## tetragonal perovskite Bi₂ZnVO₆
r2SCAN+U results
ab-plane hole mass: 2.9 m₀

## DyPtF₇ [P2₁/c, monoclinic]
r²SCAN results
hole effective mass at 11° from the normal to the bc plane: 4.9 m₀
hole eff. mass (b direction): 9.5 m₀
effective hole mass along a direction tilted 11° from the c axis: 12 m₀

## KLuGeSe₃ [P2₁/m, monoclinic]
r2SCAN+rVV10 results
hole eff. mass (b direction): 0.40 m₀
effective mass of holes in a direction inclined at 2° to [101]: 1.1 m₀
effective mass of holes in a direction inclined at 13° to [10−1]: 12 m₀

## K₇SrY₂B₁₅O₃₀ [R32, rhombohedral]
r²SCAN results
ab-plane hole mass: 4.5 m₀
m*h,∥c: 4.9 m₀

## K₂NaSb [P6₃/mmc, hexagonal]
r2SCAN+rVV10 results
ab-plane hole mass: 1.4 m₀
m*h,∥c: 5.2 m₀

## C11H14N2O [C2/c]
r2SCAN+rVV10 results
m*h,∥c: 4.7 m₀

## Li₂CuSbS₄ [I-42m, tetragonal]
r²SCAN results
ab-plane hole mass: 1.2 m₀
m*h,∥c: 2.5 m₀

## Cs₂IBr [R-3m, rhombohedral]
r2SCAN+rVV10 results
ab-plane hole mass: 3.9 m₀
m*h,∥c: 14 m₀